First-principles data

crystal & space group & functional & result \\
\hline
TaNb2W3 & P4/mmm & r²SCAN+SOC & cell volume 100.8 Å³; number of formula units Z 1 \\
K2SrCd2O4 & C2/m & r2SCAN & unit cell volume 336.0 Å³; number of formula units Z 2 \\